{"formula": "Li5CmO5", "sg": "C2/m", "xc": "r2SCAN meta-GGA", "theoretical Eg (insulating spin channel) [eV]": 3.54}
{"formula": "Cu2NaK2Cl6", "sg": "C2/m", "xc": "r2SCAN+U+rVV10", "theoretical Eg (insulating spin channel) [eV]": 4.37}
{"formula": "IrMn2Sr3O9", "sg": "P-3m1", "xc": "r2SCAN+U", "theoretical Eg (insulating spin channel) [eV]": 3.05}
{"formula": "K4LiCe3S8", "sg": "R-3m", "xc": "r2SCAN+rVV10", "theoretical Eg (insulating spin channel) [eV]": 1.84}